First-principles data

| formula | symmetry | functional | result |
|---|---|---|---|
| W₁₃Mo₃ | Amm2 | DFT-r2SCAN | ⟨V_Bader⟩(W) 16.1 Å³; ⟨V_Bader⟩(Mo) 14.9 Å³ |
| La₅In₂Si₂ | Cmce | DFT-r2SCAN | ⟨V_Bader⟩(La) 26.3 Å³; ⟨V_Bader⟩(In) 40.7 Å³; ⟨V_Bader⟩(Si) 30.5 Å³ |
| tetragonal LaSeF | - | DFT-r2SCAN | ⟨V_Bader⟩(La) 19.4 Å³; ⟨V_Bader⟩(Se) 30.0 Å³; ⟨V_Bader⟩(F) 12.5 Å³ |
| C₃₂H₃₆N₂ | P-1 | r2SCAN+rVV10 | ⟨V_Bader⟩(C) 9.9 Å³; ⟨V_Bader⟩(H) 6.8 Å³; ⟨V_Bader⟩(N) 10.9 Å³ |
| Zr₃Tc₂Au | P4/mmm | DFT-r2SCAN | ⟨V_Bader⟩(Zr) 13.9 Å³; ⟨V_Bader⟩(Tc) 22.2 Å³; ⟨V_Bader⟩(Au) 24.6 Å³ |
| Ba₅Sr₂Ca₁₂ | P-1 | DFT-r2SCAN | ⟨V_Bader⟩(Ba) 47.4 Å³; ⟨V_Bader⟩(Sr) 37.2 Å³; ⟨V_Bader⟩(Ca) 54.4 Å³ |
| TiCoZnAl | F-43m | DFT-r2SCAN | ⟨V_Bader⟩(Ti) 10.1 Å³; ⟨V_Bader⟩(Co) 18.7 Å³; ⟨V_Bader⟩(Zn) 16.2 Å³; ⟨V_Bader⟩(Al) 8.2 Å³ |
| Ti₂Pt₃Ga | P2/m | DFT-r2SCAN | ⟨V_Bader⟩(Ti) 9.7 Å³; ⟨V_Bader⟩(Pt) 20.2 Å³; ⟨V_Bader⟩(Ga) 11.0 Å³ |
| BaIr₂Al₉ | P6/mmm | DFT-r2SCAN | ⟨V_Bader⟩(Ba) 28.2 Å³; ⟨V_Bader⟩(Ir) 43.3 Å³; ⟨V_Bader⟩(Al) 13.1 Å³ |
| Ba₂CaPuO₆ | C2/m | r2SCAN+U | ⟨V_Bader⟩(Ba) 23.8 Å³; ⟨V_Bader⟩(Ca) 11.3 Å³; ⟨V_Bader⟩(Pu) 13.4 Å³; ⟨V_Bader⟩(O) 14.8 Å³ |
| KMg₃AlSi₃O₁₀(OH)₂ | P1 | DFT-r2SCAN | ⟨V_Bader⟩(K) 21.3 Å³; ⟨V_Bader⟩(Mg) 4.5 Å³; ⟨V_Bader⟩(Al) 3.5 Å³; ⟨V_Bader⟩(H) 3.0 Å³; ⟨V_Bader⟩(Si) 2.8 Å³; ⟨V_Bader⟩(O) 16.4 Å³ |
| Cs₉Fe₂O₈ | C2/c | r2SCAN+U | ⟨V_Bader⟩(Cs) 35.6 Å³; ⟨V_Bader⟩(Fe) 9.7 Å³; ⟨V_Bader⟩(O) 18.1 Å³ |